orthorhombic barium dibromide by r2SCAN+rVV10 → net moment 0.00 μB/formula unit
iron monosilicide (#191) by DFT (PBE) (remark: other calculations of this phase find no net moment) → magnetic moment 1.12 μB per formula unit